Calculations on YNiHgGe<sub>2</sub> (space group I-4m2) with MACE-MPA-0 (machine-learned potential) yield a lowest optical phonon at the zone centre (negative if imaginary) of -41.04 cm⁻¹. Calculations on K2Na2MgZn3P4 (space group Fmm2) (+1% uniaxial strain along [100]) with DFT-r2SCAN yield a lowest optical phonon at the zone centre (negative if imaginary) of 94.56 cm⁻¹. Calculations on SrZrP2O8 (space group P-3m1) with SevenNet-0 (machine-learned potential) yield a lowest optical phonon at the zone centre (negative if imaginary) of -37.87 cm⁻¹. Calculations on CsK<sub>2</sub>ScP<sub>2</sub>O<sub>8</sub> (space group P-3m1) (-2.4% uniaxial strain along [11-20]) with DFT-PBEsol yield a lowest optical phonon at the zone centre (negative if imaginary) of 36.23 cm⁻¹, a mean electronic relative permittivity of 3.059 and a long-wavelength refractive index (mean over directions) of 1.749.